Task: estimate the PBE result for cubic magnesium iridium arsenide Mg4Ir7As6 (Im-3m, #229).
Answer: ρ 11.48 g/cm³, formation energy with respect to competing phases 2 meV atom⁻¹, cohesive energy 4.85 eV per atom and N(EF) 0.39 per eV per atom

Q: What does r2SCAN give for rhombohedral sodium tungsten technetium oxide Na2WTcO6 (R3, #146)?
A: The ρ is 5.61 g/cm³, the formation energy with respect to competing phases is 73 meV atom⁻¹ and the cohesive energy is 5.41 eV per atom.